{"formula": "KZn2UCl8", "sg": "R-3", "xc": "r2SCAN+U", "sizes of spin moments (with spin-orbit coupling, U) [μB]": 2.62, "net spin moment (with spin-orbit coupling) [μB per formula unit]": 2.90}